With MACE-MPA-0 (machine-learned potential), we obtain for Lu2Pd3ZnSi4 (space group P-4m2, no. 115) a conventional cell volume of 169.3 Å³, a number of formula units Z of 1 and a volume per atom of 16.93 Å³.
With DFT (PBEsol), we obtain for HfRuMoN3 (space group I4mm, no. 107) a conventional cell volume of 127.6 Å³ and a number of atoms in the cell of 12.
Calculations on CdSeO4 (space group Cmcm, no. 63) with DFT (PBE) yield a cell volume (Z = 4) of 366.1 Å³.
With BEEF-vdW, we obtain for V3Ni (space group Pm-3n, no. 223) a volume of the unit cell of 102.2 Å³, a number of atoms in the cell of 8 and a volume per atom of 12.78 Å³.